At the GGA-PBEsol level, Rb2PbCd2Te4 (space group C2/m) shows a cell volume (18 atoms) of 643.6 Å³ and a volume per atom of 35.75 Å³.
According to r²SCAN, Fe3Ni8 (space group C2/m) has a cell volume of 239.1 Å³, a number of atoms in the cell of 22 and a volume per atom of 10.87 Å³.
According to PBE+D3(BJ), HfMoS₄ (space group P6̄m2) has a cell volume of 115.1 Å³ and a number of atoms in the cell of 6.
According to r²SCAN, Ti15FeC15N (space group R-3m) has a cell volume (hexagonal axes) of 959.0 Å³ and a number of formula units Z of 3.